formula & symmetry & functional & remark & magnetic moment [μB per formula unit] \\
\hline
SiYZn & P$\bar{6}$m2, No. 187 & r²SCAN & - & 0.00 \\
F$_{10}$Mn$_2$Sr & Pc, No. 7 & PBE+U & another spin order may be lower & 6.01 \\
tetragonal Ru$_2$Si$_3$ & P$\bar{4}$c2, No. 116 & r²SCAN & - & 0.00 \\
AlCd$_2$Mn & Fm$\bar{3}$m, No. 225 & r²SCAN & another spin order may be lower & 3.96 \\
Au$_2$MnSe$_4$Zr & Fmm2, No. 42 & r²SCAN & - & 0.00 \\
TiRh3Zn2 & P-3m1 & r2SCAN+rVV10 & - & 0.00 \\
O$_2$RbSm & R$\bar{3}$m, No. 166 & r²SCAN & 4f moments left out & 0.00 \\
Bi$_6$FeNb$_3$O$_{18}$ & P1, No. 1 & r²SCAN & - & 0.00 \\
AlGaLi$_6$Mg$_6$P$_8$ & I$\bar{4}$m2, No. 119 & r2SCANh & - & 0.00 \\
GdGePt & Pnma, No. 62 & PBE+U & other calculations of this phase find no net moment & 7.18 \\
Au$_3$F$_8$ & P2$_1$/c, No. 14 & r2SCAN+D4 & the magnetic order is undecided & 1.00 \\
Ag2PdCoF7 & Imma & PBE+U & another spin order may be lower & 2.8 \\